Simulation summary

At the r2SCAN level, Ga3InPt4Ba2 [P-4m2] shows a lightness (L*) of 82, a CIELAB a* of -1, a b* of 16 and a C* of 16.

According to r²SCAN+rVV10, Cs2Dy2HfS6 [C2/m] (remark: 4f levels left out) has an energy above hull (E_hull) of 0.0 meV atom⁻¹, a D_calc of 4.96 g/cm3 and an energy of formation including the spin-orbit interaction of -2.095 eV/atom.

At the r²SCAN+D4 level, V2NaO4 [C2/c] shows an enthalpy of formation of -2.55 eV/atom.

According to r2SCAN, Pd5LaCaP2 [P4/mmm] has an orbital-resolved DOS at E_F for Ca 3d (eV⁻¹ per Ca atom) of 0.061, an orbital-resolved DOS at E_F for La 5d (eV⁻¹ per La atom) of 0.21, an orbital-resolved DOS at E_F for La 4f (eV⁻¹ per La atom) of 0.029, an orbital-resolved DOS at E_F for Pd 4d (eV⁻¹ per Pd atom) of 0.13 and an orbital-resolved DOS at E_F for P 3p (eV⁻¹ per P atom) of 0.18.

According to r2SCAN, Cu2PtTi [P21/m] (remark: metallic, and in good metals electrons carry most of the heat) has a B/G ratio of 2.80, a longitudinal acoustic velocity of 4.77 km/s, a shear-wave speed c_s of 2.35 km/s, an average acoustic velocity of 2.63 km/s, a Debye temperature (Θ_D) of 329 K and a theoretical minimum κ_L of 0.92 W/(m K).

According to r2SCAN, Zn3Co2La [Pmma] has a principal EFG component V_zz at the La site of 12.8 ×10²¹ V/m², a lanthanum electric field gradient (EFG) asymmetry parameter of 0.13, a La quadrupolar coupling constant C_Q (absolute value) of 63.6 MHz, a highest zero-field quadrupole resonance frequency of the La nuclei of 13.6 MHz, a principal EFG component V_zz at the Co site of -3.36 ×10²¹ V/m² and a cobalt electric field gradient (EFG) asymmetry parameter of 0.33.

At the r2SCAN level, InScCa2O5 [Cmc21] shows a B/G ratio of 2.22, a longitudinal acoustic velocity of 5.48 km/s, a shear-wave speed c_s of 2.91 km/s, an average acoustic velocity of 3.25 km/s, a Debye temperature (Θ_D) of 406 K and a theoretical minimum κ_L of 1.1 W/(m K).

According to r2SCAN, Hf2VAu [Imm2] has an enthalpy of formation of -0.25 eV/atom.